First-principles data

r2SCAN meta-GGA predicts that a dilute Sn solute in CuSi (space group Immm) has a heat of solution of Sn on Si's site of 0.80 eV, a heat of solution of Sn on Si's site at saturation of 0.80 eV and a change of volume by one atom of Sn on Si's site of 11.1 Å³.